Computed values

LiMn<sub>2</sub>CuAs<sub>2</sub> (#93)
functional: r2SCAN
magnetic moment: 0.00 μB per formula unit

Sc<sub>3</sub>Zr<sub>3</sub>Si<sub>2</sub>P<sub>4</sub>S<sub>24</sub>Cl (#1)
functional: r2SCAN
magnetic moment: 0.00 μB per formula unit

ScTiCo<sub>2</sub> (#123)
functional: r2SCAN
remark: doubtful
magnetic moment: 1.11 μB per formula unit

Fe<sub>5</sub>Ga<sub>3</sub> (#65)
functional: PBEsol
magnetic moment: 9.79 μB per formula unit

CoSnO<sub>3</sub> (#148)
functional: PBE
magnetic moment: 0.00 μB per formula unit

Ir5Rh5Ni2B3 (Pmma)
functional: PBE
magnetic moment: 0.00 μB per formula unit

rutile RuO<sub>2</sub>
functional: vdW-DF2
magnetic moment: 0.00 μB per formula unit

LiEuAsS<sub>3</sub> (#14)
functional: r2SCAN
magnetic moment: 6.99 μB per formula unit